First-principles data

I-42d CdGeAs2(100) on P63mc AlN(0001)A | r²SCAN+rVV10 with HSE06 band edges | valence offset (film less substrate) 2.53 eV | conduction offset (film less substrate) -2.66 eV
intermetallic ScZr<sub>4</sub> (Imma) | DFT-r2SCAN | formation energy 0.03 eV/atom
orthorhombic V<sub>2</sub>O<sub>5</sub> (Pmmn), (001) slab, top layer O, then V, from the bulk band edges | DFT-HSE06 | surface electron affinity 6.37 eV; vs experiment: V2O5 (Pmmn): surface electron affinity = 6.46 eV
Pnma ThSe2(100) on Pm-3m BaSnO3(100) | r²SCAN+rVV10 with HSE06 band edges | valence offset (film less substrate) 2.21 eV | conduction offset (film less substrate) 0.679 eV